Q: What does r²SCAN+rVV10 give for TiPO3F3 (P-1)?
A: The volume of the conventional unit cell (32 atoms) is 413.4 Å³ and the volume per atom is 12.92 Å³.

Task: estimate the r²SCAN result for Si8BAs (No. 82).
Answer: volume of the conventional unit cell (20 atoms) 370.6 Å³ and volume per atom 18.53 Å³

Task: estimate the r²SCAN result for Li3Nd2(BO3)3 (No. 14).
Answer: volume of the conventional unit cell (68 atoms) 700.4 Å³ and volume per atom 10.30 Å³

Q: What does HSE give for Sn5Si2C (P3m1)?
A: The volume of the conventional unit cell is 207.7 Å³ and the number of formula units Z is 1.

Task: estimate the r²SCAN+rVV10 result for Pb2Sc5Zr2N6 (No. 194).
Answer: volume of the conventional unit cell (30 atoms) 427.5 Å³ and volume per atom 14.25 Å³

Q: What does PET-MAD-S 1.6 (machine-learned potential) give for In3GaTe2Se2 (C2)?
A: The volume of the conventional unit cell is 487.2 Å³ and the number of formula units Z is 2.

Q: What does rigid-ion Morse (force field) give for calcium orthosilicate (No. 14)?
A: The volume of the conventional unit cell (28 atoms) is 385.1 Å³.

Task: estimate the r²SCAN result for orthorhombic silver indium disulfide.
Answer: volume of the conventional unit cell 394.4 Å³, number of formula units Z 4 and volume per atom 24.65 Å³

Q: What does r²SCAN give for Ca4CI4 (No. 139)?
A: The volume of the conventional unit cell (18 atoms) is 537.0 Å³.

Task: estimate the r²SCAN result for LiCoPdF6 (No. 163).
Answer: volume of the conventional unit cell (Z = 2) 198.2 Å³

Task: estimate the r²SCAN result for Sc3Co4Ge4 (Immm).
Answer: volume of the conventional unit cell (Z = 2) 333.7 Å³

Task: estimate the HISS result for Cd2MnPN4 (No. 42).
Answer: volume of the conventional unit cell 392.0 Å³ and number of formula units Z 4